DFT results

* orthorhombic ORuTi2 (Pmm2, #25): DFT-r2SCAN ρ 7.04 g/cm^3, E_hull (compound itself excluded from the hull) 90 meV atom⁻¹, cohesive energy of the solid 6.36 eV atom⁻¹, DOS at the Fermi level 0.26 per eV per atom
* BaIrRhSi2 (I-4m2), neutral Ir-on-Si antisite, 25-atom cell, from the pure elements: PET-OMat-S (machine-learned potential) E_f 2.26 eV
* rhombohedral PbSrTe2 (R-3m, #166): DFT-HSE06 computed band-gap energy 2.14 eV
* Cd3SSeTe (Cm): HISS+SOC computed minimum direct energy gap 1.606 eV, directionally averaged hole effective mass (harmonic mean) 0.286 mₑ
* monoclinic NpPu2Te6Tl3 (C2/m, #12): r2SCAN+rVV10 E above hull 0.0 meV atom⁻¹, cohesive energy of the solid 3.91 eV atom⁻¹, ρ 8.17 g/cm^3, formation energy with SOC -0.970 eV atom⁻¹
* orthorhombic CaCuIn2 (Cmcm, #63), Cu_In + In_Cu antisite pair, charge: 0: DFT-r2SCAN ΔE for site exchange of a nearby atom pair 0.80 eV
* tetragonal CCaGe2Mo2 (P4/mmm, #123): DFT-r2SCAN optical reflectivity R at 450 nm 44 %, optical reflectivity R at 550 nm 54 %, optical reflectivity R at 633 nm 53 %, optical reflectivity R at 650 nm 54 %
* monoclinic As2BeNaZn (C2/m, #12): r2SCAN shifted to the HSE06 gap computed absorption edge offset above E_g 0.46 eV, direct optical absorption onset E_onset at 10 μm⁻¹ 2.34 eV, direct absorption coefficient at 589 nm 4.8 per μm, photovoltaic efficiency limit of a 0.5 μm film from direct optical transitions 16.6 %
* Cd3ZnSe4 (I-42m): DFT-HSE06 computed minimum direct band gap 1.65 eV, computed E_g^SOC 1.52 eV
* cubic YMg (100) on top of monoclinic HfO2 (10-1): r2SCAN+rVV10 (remark: this method failed a lab check: work of separation) W_sep 1.80 J/m^2
* rhombohedral O8Sr3Ta2 (R-3m, #166): DFT-r2SCAN nearest-neighbour Ta–O distance 1.83 Å, nearest-neighbour Sr–O distance 2.38 Å
* hexagonal CrNbSi (P-62m, #189), (11-21)-oriented surface: the study of adsorption in HSE06 (starting from r2SCAN's structures) ΔE_H* (HSE06) -1.04 eV, ΔE_S* (HSE06) -2.50 eV, E_ads(H) − E_ads(S) (HSE06) 1.46 eV
* orthorhombic In2O3 (Cmc2_1, #36), -1.5% biaxial strain in the (001) plane: r2SCAN+rVV10 average electron effective mass 0.29 mₑ; vs measured: unstrained In2O3 (Ia-3): electron mass 0.3 m_e (density-of-states)
* Ti8PdSn2 (C2/m), 119Sn Mössbauer spectrum: DFT-r2SCAN Sn isomer shift relative to CaSnO3 or SnO2 1.58 mm/s, quadrupole splitting ΔE_Q of Sn 0.25 mm/s, principal EFG component V_zz at the Sn site -2.60 ×10²¹ V/m², electric field gradient asymmetry η at the tin nucleus 0.97
* monoclinic FeFrS2 (C2/c, #15): r2SCAN+rVV10 n(Fe 3d) per atom summed over filled states 6.2, centroid of the occupied Fe 3d PDOS (E_VBM = 0) -3.58 eV, n(S 3p) per atom summed over filled states 4.9, centroid of the occupied S 3p PDOS (E_VBM = 0) -2.39 eV
* Rb2Pt(IO3)6 (R-3), at 300 K: DFT-r2SCAN lattice thermal conductivity 1.4 W/(m·K), κ_lat without phonon-isotope scattering 1.4 W/(m·K), lattice thermal conductivity including grain-boundary scattering (100 nm grains) 1.1 W/(m·K), phonon thermal diffusivity 0.67 mm²/s, volumetric heat capacity at constant volume 2.02 MJ/(m³ K), heat-capacity-weighted anharmonic linewidth (% of frequency) 2.7
* ScRhF6 (R-3), at 300 K: DFT-r2SCAN median phonon MFP for thermal transport 23 nm, median heat-carrier speed 3.1 km/s, median heat-carrier lifetime 6.7 ps
* tetragonal Ge3LaPt (I4mm, #107): DFT-PBEsol bulk resistivity at room temperature 18.4 μΩ·cm
* monoclinic IP7Ra2 (P2_1/m, #11): r2SCAN+rVV10 mean Bader charge on radium atoms 1.50 e, mean Bader charge on phosphorus atoms -0.32 e, mean Bader charge on iodine atoms -0.75 e
* Sr2CaNpO6 (P21/c): r2SCAN+U μ_0M_s 0.077 T
* monoclinic Mo3O14P2Sr (P2_1/m, #11): DFT-HSE06 maximum absolute site-projected moment within Mo spheres 0.39 μB
* orthorhombic As3NbV2 (Pmc2_1, #26): DFT-r2SCAN formation energy per atom -0.65 eV atom⁻¹
* hexagonal Sb3Ti5 (P6_3/mcm, #193): DFT-r2SCAN μ_0M_s 0.13 T, spin polarisation at the Fermi level 28 %
* BaGeTeO6 (P312): DFT-r2SCAN ordinary refractive index 1.839, refractive index for light polarized along the c axis 1.725
* monoclinic Ca2N4PuTh (P2/m, #10): DFT-r2SCAN VB1–VB2 splitting in the spin channel of the VBM 0.13 eV
* rhombohedral S3Sc2 (R-3c, #167): DFT (LDA) formation energy per atom -2.06 eV atom⁻¹; vs measured: S3Sc2 (Fddd): formation enthalpy -1171.5 kJ/mol (298 K)
* Ti6Ru5Ga (Immm): DFT-r2SCAN interband part of Im ε(ω) at a photon energy of 3 eV 29, interband part of Im ε(ω) at a photon energy of 5 eV 13
* In0.6875Al0.1875Ga0.125P/In0.6875Ga0.3125As0.5625P0.4375 on InP(001): HSE06+SOC barrier height for electrons going from In0.6875Al0.1875Ga0.125P to In0.6875Ga0.3125As0.5625P0.4375 -0.467 eV, barrier height for holes going from In0.6875Al0.1875Ga0.125P to In0.6875Ga0.3125As0.5625P0.4375 -0.287 eV, computed band gap of In0.6875Al0.1875Ga0.125P 1.639 eV, computed band gap of In0.6875Ga0.3125As0.5625P0.4375 0.884 eV
* orthorhombic PdRh2Sr2 (Immm, #71): DFT-r2SCAN ρ 7.116 g/cm^3, mean distance to the closest neighbouring atom 2.797 Å, unit cell dimension a 4.722 Å, b-axis length 5.108 Å, cell length c 9.433 Å, mean distance between the palladium site and the 4 closest atoms 2.698 Å
* rhombohedral Al2C3N6 (R-3c, #167): r2SCAN+rVV10 net spin moment 0.00 μB/atom
* rhombohedral B2O6ScY (R-3, #148): DFT-r2SCAN conduction-band Fröhlich electron–phonon coupling constant 4.31, e⁻ polaron binding energy 322 meV, Fröhlich coupling constant α for holes 4.81, polaronic binding energy of a hole 363 meV, ⟨ħω_LO⟩ 70 meV
* tetragonal AlMoNb2 (P4/mmm, #123): DFT-HSE06 computed band-gap energy 0.00 eV